PbAg2Se2 (P-3m1, #164) by r²SCAN (remark: doubtful) → harmonic average of the effective mass of holes over crystal directions 0.767 m0
CH3PbNO (Pnma, #62) by PBEsol → harmonic average of the effective mass of holes over crystal directions 2.835 m0